Calculations on WMo in #65 with GGA-PBEsol yield a volume of the conventional unit cell of 186.2 Å³, a number of atoms in the cell of 12 and a volume per atom of 15.51 Å³.